Calculated properties

According to r2SCAN, CaPt10Cu18Zn3 (space group P4/mmm) has a rigidity modulus of 52 GPa and a Young's modulus (Y) of 143 GPa.

At the r2SCAN level, Sr4Ag3Zn (space group Pmm2) shows a rigidity modulus of 13.3 GPa, a Young's modulus (Y) of 34.5 GPa, a Poisson ratio (ν) of 0.30, a ρ of 4.85 g/cm^3, a bulk modulus (K) of 28.5 GPa and an A^U of 0.67.